Compound, Space group, Method, Remark, Result
CdSeS, P213, r²SCAN+rVV10, -, unit cell volume 271.8 Å³; number of atoms in the cell 12
hexagonal La2O3, P-3m1, PW91, -, unit cell volume 83.17 Å³; number of formula units Z 1
NiSi4Ti, R-3m, DFT-PBEsol, -, "unit-cell volume (hexagonal axes, 18 atoms) 260.1 Å³"
ScSe2, C2/m, DFT-r2SCAN, -, unit cell volume (Z = 4) 293.6 Å³; volume per atom 24.47 Å³
As2CaSr, P-6m2, PET-MAD-S 1.6+D3(BJ) (machine-learned potential), -, cell volume 112.7 Å³; number of formula units Z 1
CsSn2Cl5, I4/mcm, DFT-PBEsol, -, volume of the unit cell (Z = 4) 947.2 Å³
Ag3AsS4, I-42m, DFT-PBEsol, -, conventional cell volume 350.0 Å³; number of atoms in the cell 16; volume per atom 21.87 Å³
ZnCdTe2, P-4m2, Stillinger-Weber (force field), -, unit cell volume 124.2 Å³; number of formula units Z 1; volume per atom 31.05 Å³
Sr2Pd3AlSi4, P-4m2, DFT-r2SCAN, -, volume of the unit cell 186.6 Å³; number of atoms in the cell 10
O12PbSnTi2W2, C2, DFT-r2SCAN, -, unit cell volume (Z = 2) 443.5 Å³; volume per atom 12.32 Å³
SiZr, Cmmm, DFT (LDA), -, cell volume 68.98 Å³; number of atoms in the cell 4; volume per atom 17.25 Å³
Ge2STe, P2_1/m, MACE-MPA-0 (machine-learned potential), -, cell volume 195.8 Å³; number of formula units Z 2
MgSSeZn, R3m, DFT-r2SCAN, -, volume of the conventional unit cell (hexagonal axes) 546.1 Å³; number of formula units Z 6
YCoO3, Pnma, r²SCAN+rVV10, -, cell volume (Z = 4) 202.6 Å³
C2InPdTi4, P-6m2, DFT-PBEsol, -, conventional cell volume 109.7 Å³; number of atoms in the cell 8
MgO6Ta2, C2/m, DFT-PBEsol, -, unit cell volume (18 atoms) 222.0 Å³
GaLi2LuS4, I-4, DFT-PBEsol, -, volume of the unit cell 349.0 Å³; number of atoms in the cell 16
BiSb3O4Br4, Amm2, r²SCAN+rVV10, -, unit cell volume (24 atoms) 484.3 Å³
orthorhombic BeN2Si, -, DFT-r2SCAN, -, unit cell volume (Z = 4) 133.6 Å³
B2 AlRh, Pm-3m, DFT-PBEsol, -, unit cell volume (2 atoms) 26.27 Å³
H4O3Zn3, Imm2, DFT-r2SCAN, -, cell volume V 209.4 Å³; number of formula units Z 2
orthorhombic Bi2Nb2O9Sr, -, vdW-DF3-opt2, -, conventional cell volume (56 atoms) 770.0 Å³
CoAu3, Pm-3m, EAM (force field), not the ground state, unit cell volume 61.98 Å³; number of atoms in the cell 4
Gd2O7Si2, Fd-3m, DFT-r2SCAN, -, unit-cell volume (88 atoms) 915.2 Å³
In2N7Sc3Y2, R3m, MACE-MPA-0 (machine-learned potential), -, unit-cell volume (hexagonal axes) 539.1 Å³; number of atoms in the cell 42; volume per atom 12.83 Å³
AlO4W, C2/m, r²SCAN+U, -, cell volume V 237.8 Å³; number of atoms in the cell 24
AlIr2Mg, P4/mmm, HSE03, -, unit cell volume (Z = 1) 55.71 Å³; volume per atom 13.93 Å³
BaCd4In4Sr3, Pm, DFT-PBEsol, -, volume of the conventional unit cell 346.9 Å³; number of formula units Z 1; volume per atom 28.91 Å³
ZrZnAl2, P4/mmm, DFT-r2SCAN, -, cell volume V (4 atoms) 66.84 Å³
Ir2Ni2GeSi, P4mm, DFT-r2SCAN, -, cell volume 76.19 Å³; number of atoms in the cell 6; volume per atom 12.70 Å³
OSn2, P-3m1, MS-B86bl, -, unit cell volume (Z = 1) 57.56 Å³
B4C3Re2W3, P3m1, DFT-r2SCAN, -, cell volume (12 atoms) 117.1 Å³